{"compound": "nitrogen (N)", "space_group": "C2221, #20", "system": "under 0.5 GPa", "method": "DFT-LDA", "V/N [Å³ per atom]": 16.2}
{"compound": "ordered Ti2BiSb2.5As0.5", "space_group": "Amm2, #38", "system": "biaxial ε∥ = -2.4%, (010) plane", "method": "PET-OMat-S (machine-learned potential)", "strain energy [meV per atom]": 15.32, "average in-plane stress (tensile positive) [GPa]": -4.707}
{"compound": "Ti3C", "space_group": "Immm, #71", "method": "r2SCAN meta-GGA", "plasma frequency [eV]": 3.49, "vF,rms [×10⁵ m/s]": 2.73, "ρ0λ product [×10⁻¹⁶ Ω m²]": 11.7, "ωp,min [eV]": 3.04, "maximum plasma energy ħω_p [eV]": 4.22, "electrical resistivity times electron mean free path (ρ·λ) for transport along the best axis [×10⁻¹⁶ Ω m²]": 8.18}
{"compound": "MnY2Ge4O12", "space_group": "Cmme, #67", "method": "r²SCAN+U and HSE06", "largest ωLO among the polar modes [cm-1]": 881}
{"compound": "LaPb2KSe4", "space_group": "P2/m, #10", "method": "HSE06 hybrid DFT", "calculated electronic band gap [eV]": 1.85}
{"compound": "La2SrO4", "space_group": "Cmcm, #63", "system": "conduction-band electrons", "method": "HSE06 with spin–orbit coupling", "S at carrier concentration 1e+18 cm⁻³ and T = 900 K [μV K⁻¹]": -619, "S at carrier concentration 1e+19 cm⁻³ and T = 900 K [μV K⁻¹]": -421, "S at carrier concentration 1e+20 cm⁻³ and T = 900 K [μV K⁻¹]": -229, "S at carrier concentration 1e+21 cm⁻³ and T = 900 K [μV K⁻¹]": -78}
{"compound": "Al4NiPt2Ru", "space_group": "Cmmm, #65", "system": "under biaxial strain of +2% in the (010) plane, other dimensions fixed", "method": "GGA-PBEsol", "density of electronic states g(E) within roughly 0.2 eV on either side of the Fermi level [states/eV per atom]": 0.397, "strain energy [meV per atom]": 13.18, "average in-plane stress (tensile positive) [GPa]": 7.484}
{"compound": "Au4Sc", "space_group": "I4/m, #87", "method": "PBEsol with spin–orbit coupling", "Eliashberg coupling constant λ": 0.18, "share of the total EPC constant due to the three lowest-frequency phonon branches [%]": 29, "Tc [K]": 0.00, "superconducting critical temperature Tc (anisotropic calculation) [K]": 0.00, "γ (with electron-phonon mass enhancement) [mJ/(K² mol of formula units)]": 3.9, "total DOS at the Fermi level (both spins) [per eV per atom]": 0.28}
{"compound": "Ni2Mg3Ca", "space_group": "P6/mmm, #191", "method": "r2SCAN meta-GGA", "lightness (L*)": 82, "a*": -1, "colour coordinate b*": -5, "metric chroma C*ab": 5}
{"compound": "gallium(II) sulfide (GaS)", "space_group": "P-6m2, #187", "system": "As substituting for S, Wyckoff position 2i (2/3, 1/3, 0.15)", "method": "r²SCAN+rVV10 with HSE06 band edges", "luminescence band width at 300 K for capture of an electron by the defect with charge 0 [eV]": 0.33}
{"compound": "Cu6Zn5Ge", "space_group": "P2/m", "method": "r2SCAN meta-GGA", "width of the hyperbolic region [eV]": 0.00, "mean imaginary dielectric constant ε₂ due to interband transitions at wavelengths of 800 to 2500 nm": 40}
{"compound": "In3Rh2Nb3", "space_group": "P-62m, #189", "method": "r2SCAN meta-GGA", "Nb 4d projected DOS at the Fermi level (states/eV per Nb atom)": 0.70, "Rh 4d projected DOS at the Fermi level (states/eV per Rh atom)": 0.36, "In 5s projected DOS at the Fermi level (states/eV per In atom)": 0.033, "In 5p projected DOS at the Fermi level (states/eV per In atom)": 0.12}
{"compound": "Sr4SbAsO", "space_group": "I4mm, #107", "system": "conduction-band electrons", "method": "HSE06 with spin–orbit coupling", "S at carrier concentration 1e+18 cm⁻³ and T = 900 K [μV K⁻¹]": -502, "S at carrier concentration 1e+19 cm⁻³ and T = 900 K [μV K⁻¹]": -308, "S at carrier concentration 1e+20 cm⁻³ and T = 900 K [μV K⁻¹]": -140}
{"compound": "CsRb2LuI6", "space_group": "R3", "method": "SOGGA", "remark": "doubtful", "directional harmonic mean hole mass ⟨1/mh*⟩⁻¹ [m₀]": 5.224}
{"compound": "AuCoPd2As2", "space_group": "P-4m2", "method": "r²SCAN+rVV10", "density of electronic states g(E) within roughly 0.2 eV on either side of the Fermi level [states/eV per atom]": 0.436, "spin polarization P close to the Fermi level [%]": 28.84, "largest local spin magnetic moment μ_spin [μB]": 1.650}
{"compound": "Pb2V3O9", "space_group": "Cc", "method": "r²SCAN+U", "magnetic moment per atom [μB per atom]": 0.00}